Computed values

PSe9 glass; DFT-r2SCAN (remark: a learned potential made the glass); low-frequency dielectric constant 9.948
Si–B–Mg–O–N glass (32.5 at.% Si, 5.3 at.% B, 3.3 at.% Mg, 24.1 at.% O and 34.7 at.% N); DFT-r2SCAN (remark: a learned potential made the glass); low-frequency dielectric constant 6.569
Si–B–Al–Y–O glass (24.9 at.% Si, 4.6 at.% B, 2.8 at.% Al, 2.8 at.% Y and 65 at.% O); DFT-r2SCAN (remark: a learned potential made the glass); low-frequency dielectric constant 4.66
Ta–Si–Te–O glass (19.3 at.% Ta, 9 at.% Si, 1.8 at.% Te and 69.9 at.% O); DFT-r2SCAN (remark: a learned potential made the glass); low-frequency dielectric constant 13.020
In–Ga–Zn–O glass (27.8 at.% In, 8.6 at.% Ga, 4.5 at.% Zn and 59.1 at.% O); DFT-r2SCAN (remark: a learned potential made the glass); low-frequency dielectric constant 15.164
GeTeSe glass (atomic ratio Ge:Te:Se = 19:47:34); r2SCAN+rVV10 (remark: a learned potential made the glass); εs 26.7
Ta–Zr–Ti–O glass (13.4 at.% Ta, 11.8 at.% Zr, 5.9 at.% Ti and 68.9 at.% O); DFT-r2SCAN (remark: a learned potential made the glass); low-frequency dielectric constant 23.807
In–Zn–O glass (37.4 at.% In, 3.3 at.% Zn and 59.3 at.% O); DFT-r2SCAN (remark: a learned potential made the glass); low-frequency dielectric constant 15.342